Computed values

crystal & symmetry & functional & result \\
\hline
Ga2Se5 & Pnn2 & r2SCAN+rVV10 & unit-cell volume 357.3 Å³; number of atoms in the cell 14 \\
monoclinic BaSrZnTeO$_{6}$ & No. 8 & PBEsol & volume of the unit cell 259.1 Å³; number of atoms in the cell 20 \\
MgCd2ZnSSe3 & Pm & r2SCAN & unit cell volume (8 atoms) 205.6 Å³; volume per atom 25.70 Å³ \\
2H-SiGe & - & Tersoff (force field) & cell volume V 85.09 Å³; number of formula units Z 2; volume per atom 21.27 Å³ \\
B3 calcium monotelluride & - & r2SCAN+rVV10 & volume of the conventional unit cell 349.6 Å³; number of formula units Z 4 \\
trigonal BaSbBiO$_{6}$ & No. 149 & PET-MAD-S 1.6+D3(BJ) (machine-learned potential) & conventional cell volume 148.4 Å³; number of formula units Z 1 \\
Ca2In & Pnma & r2SCAN+rVV10 & unit cell volume (12 atoms) 379.4 Å³ \\
LaIn2 & P6/mmm & PBEsol & unit cell volume 81.05 Å³; number of formula units Z 1 \\
tetragonal In$_{2}$AlSb$_{3}$ & No. 119 & PBEsol & unit cell volume (12 atoms) 392.9 Å³ \\
orthorhombic In$_{2}$SnS & No. 43 & PBEsol & volume of the conventional unit cell 977.1 Å³; number of formula units Z 8; volume per atom 30.53 Å³ \\
cubic Pt$_{7}$Sb & No. 225 & PBE & unit-cell volume (32 atoms) 519.7 Å³ \\
tetragonal MgSc$_{2}$O$_{4}$ & No. 139 & r2SCAN & cell volume V 151.0 Å³; number of atoms in the cell 14 \\
tetragonal HfPd$_{2}$NiGe$_{2}$ & No. 115 & PBEsol & conventional cell volume 94.93 Å³; number of atoms in the cell 6 \\
hexagonal TmMgGa & No. 189 & PBE & unit cell volume 197.8 Å³; number of formula units Z 3 \\
trigonal HgP$_{2}$ & No. 164 & r2SCAN+rVV10 & volume of the unit cell 68.55 Å³; number of formula units Z 1 \\
BaHgSe2 & Cmc21 & r2SCAN+rVV10 & volume of the conventional unit cell 486.6 Å³; number of atoms in the cell 16 \\